DFT results

Within r2SCAN, interstitial potassium at an abrupt SiO2/Si(110) interface (1.59×10¹⁴ per cm²) (remark: another sort of site lies lower; a nearly equal site gives another shift; includes band bending; a lone dopant may differ; an idealized interface; this method failed its lab check) is found to have an electron potential energy step due to the dopant, SiO2 side minus Si side of -2.50 eV.

Within HSE06, SiO2/Si(001):In_Si, interface site, abrupt model (1.69×10¹⁴ per cm²) (remark: includes band bending; an idealized interface; this method failed its lab check) is found to have an electron potential energy step due to the dopant, SiO2 side minus Si side of 0.16 eV.